PBE gives Pt<sub>2</sub>AgZn [P4/mmm] a cell volume V of 62.34 Å³, a number of formula units Z of 1 and a volume per atom of 15.59 Å³.
PET-OMat-S (machine-learned potential) gives Ti<sub>3</sub>MoGe<sub>2</sub> [P-3m1] a cell volume V of 93.08 Å³, a number of formula units Z of 1 and a volume per atom of 15.51 Å³.
PET-OMat-S (machine-learned potential) predicts that VAu [Pm-3m] has a cell volume V of 33.08 Å³ and a number of formula units Z of 1.
r2SCAN+rVV10 gives Sb<sub>3</sub>Te<sub>7</sub> [C2] a cell volume V of 2643 Å³ and a number of atoms in the cell of 80.
LDA gives SnGe<sub>3</sub>Si<sub>6</sub> [I-4m2] a cell volume V of 427.0 Å³ and a number of formula units Z of 2.
PW91 gives rhombohedral Al<sub>4</sub>C<sub>3</sub> a cell volume V (hexagonal axes, Z = 3) of 245.3 Å³.
MACE-MPA-0+D3(BJ) (machine-learned potential) predicts that HfSnO<sub>4</sub> [P2/c] has a cell volume V of 167.1 Å³, a number of formula units Z of 2 and a volume per atom of 13.93 Å³.
LDA gives Pt<sub>3</sub>Cd [P4/mmm] a cell volume V (Z = 1) of 61.65 Å³.
PET-OMAD-S (machine-learned potential) gives Pb<sub>2</sub>CdSn<sub>2</sub>S<sub>5</sub> [R-3m] a cell volume V (hexagonal axes) of 707.6 Å³ and a number of formula units Z of 3.
rVV10 gives TlTeH [P-1] a cell volume V (6 atoms) of 178.8 Å³.
r2SCAN gives Ru<sub>12</sub>AlSi<sub>3</sub> [P4/mmm] a cell volume V of 214.0 Å³ and a number of formula units Z of 1.
r2SCAN+D4 gives AuPTe [P2<sub>1</sub>2<sub>1</sub>2<sub>1</sub>] a cell volume V of 300.0 Å³ and a number of atoms in the cell of 12.
LDA gives SiNbAlC [P-3m1] a cell volume V of 106.0 Å³ and a number of atoms in the cell of 8.
rigid-ion Morse (force field) gives Mg<sub>3</sub>ZnO<sub>4</sub> [P-6m2] a cell volume V of 89.25 Å³, a number of formula units Z of 1 and a volume per atom of 11.16 Å³.
HSE06 predicts that CoMnB [Fmmm] (remark: doubtful) has a cell volume V (Z = 8) of 235.3 Å³.
SevenNet-l3i5 (machine-learned potential) gives Ir2PtAl3 [P4/mmm] a cell volume V (6 atoms) of 85.34 Å³.
r2SCAN+rVV10 gives YScSe<sub>3</sub> [C2/m] a cell volume V of 517.2 Å³ and a number of atoms in the cell of 20.
MACE-MPA-0 (machine-learned potential) gives Ta<sub>2</sub>V<sub>4</sub>FeIr [Pm] a cell volume V of 115.0 Å³ and a number of atoms in the cell of 8.
PBEsol gives Ti<sub>2</sub>Ta<sub>3</sub>Si<sub>4</sub> [P2<sub>1</sub>/c] a cell volume V (Z = 2) of 276.8 Å³ and a volume per atom of 15.38 Å³.
r2SCAN predicts that Nb3AuN [Pm-3m, No. 221] has a cell volume V (Z = 1) of 76.30 Å³ and a volume per atom of 15.26 Å³.
r2SCAN gives In3AlP4 [Pm] a cell volume V of 194.1 Å³ and a number of formula units Z of 1.
PBEsol predicts that ScBP2 [P3m1] has a cell volume V (4 atoms) of 62.64 Å³.
HSE06 predicts that Au<sub>2</sub>SnO<sub>3</sub> [P2<sub>1</sub>2<sub>1</sub>2<sub>1</sub>] has a cell volume V of 398.6 Å³, a number of formula units Z of 4 and a volume per atom of 16.61 Å³.
LDA predicts that θ-CuGa2 [P4/mmm] has a cell volume V (Z = 1) of 44.05 Å³.
MACE-MPA-0 (machine-learned potential) gives LaRh<sub>2</sub>Si<sub>2</sub> [I4/mmm] a cell volume V (Z = 2) of 178.1 Å³.
r2SCAN+rVV10 predicts that Au2SiTe3 [Cmc21] has a cell volume V (24 atoms) of 695.8 Å³ and a volume per atom of 28.99 Å³.
rev-vdW-DF2 predicts that Sb<sub>4</sub>NI [P3m1] has a cell volume V (Z = 2) of 314.9 Å³.
PBE predicts that BeGa<sub>2</sub>Se<sub>4</sub> [I-4] has a cell volume V of 322.0 Å³, a number of formula units Z of 2 and a volume per atom of 23.00 Å³.
r2SCAN+rVV10 gives Cs2PdI2Cl4 [I4/mmm, No. 139] a cell volume V of 576.0 Å³ and a number of atoms in the cell of 18.
PBEsol gives MgAu2Zn6 [C2/m] a cell volume V (18 atoms) of 282.6 Å³.
r2SCAN predicts that NiRu<sub>7</sub>B<sub>16</sub> [Imm2] has a cell volume V of 424.8 Å³ and a number of atoms in the cell of 48.
PBEsol gives spinel CdAl2O4 [Fd-3m] a cell volume V (Z = 8) of 591.3 Å³.